Formula & Symmetry & Method & Remark & Result \\
\hline
platinum selenide (PtSe2) & R-3m & HSE06 + spin-orbit coupling & - & undoped thermopower at 600 K with ∇T along a -463 μV/K; undoped thermopower at 900 K with ∇T along a -310 μV/K; intrinsic Seebeck coefficient along the c axis at 600 K -103 μV/K; intrinsic Seebeck coefficient along the c axis at 900 K -133 μV/K \\
BaMgSi & P4/nmm & HSE06 + spin-orbit coupling & - & intrinsic thermopower at 300 K 14 μV/K; intrinsic thermopower at 600 K 23 μV/K; intrinsic thermopower at 900 K 28 μV/K \\
bismuth indium telluride (Bi3InTe6) & R3m & r²SCAN + spin-orbit coupling & The undoped crystal's own electrons and holes change the coefficient by 10 μV/K or more up to 10¹⁹ per cm³ at 300 K, up to 10²⁰ at 600 K and up to 10²⁰ at 900 K, and the second set's often at heavier doping and lower temperature too. Those values, of which some even have their sign reversed, hang on the gap, and on giving electrons and holes the same relaxation time. r2SCAN usually makes a gap too narrow. HSE06 gives these bands a gap of 0.03 eV & intrinsic thermopower at 300 K -43 μV/K; intrinsic thermopower at 600 K -64 μV/K \\
1T-PtS2 & - & r²SCAN + spin-orbit coupling & The undoped crystal's own electrons and holes change the coefficient by 10 μV/K or more up to 10¹⁸ per cm³ at 600 K and up to 10¹⁹ at 900 K, and the second set's often at heavier doping and lower temperature too. Those values, of which some even have their sign reversed, hang on the gap, and on giving electrons and holes the same relaxation time. r2SCAN usually makes a gap too narrow. HSE06 gives these bands a gap of 1.30 eV & intrinsic thermopower at 600 K -259 μV/K; intrinsic thermopower at 900 K -175 μV/K \\